First-principles data

diopside (CaMgSi2O6) in No. 15; RPBE; unit cell volume (Z = 4): 474.4 Å³
In4PbSiP4 in Amm2; DFT (PBEsol); unit cell volume: 467.0 Å³; number of atoms in the cell: 20
PrNdW2N6 in No. 11; r2SCANh; volume of the conventional unit cell: 324.8 Å³; number of atoms in the cell: 20
ordered Ga0.5Sc0.5N in No. 164; PET-OMAD-S (machine-learned potential); unit cell volume (12 atoms): 123.4 Å³